Computed values

compound	space group	theory	remark	result
Ba₃PtAg₂	No. 10	r2SCAN	-	conventional cell volume (Z = 1) 215.9 Å³
LaCoGe	P4/nmm	r2SCAN	-	conventional cell volume (6 atoms) 126.7 Å³; volume per atom 21.12 Å³
SrAg2Sn2	I4/mmm	PBEsol	-	conventional cell volume (10 atoms) 248.4 Å³; volume per atom 24.84 Å³
Zn₃Al₃Ga₂	No. 166	HISS	doubtful: it relaxed to a cell whose proportions differ from the given one's by over 8%	conventional cell volume (hexagonal axes, 24 atoms) 382.6 Å³; volume per atom 15.94 Å³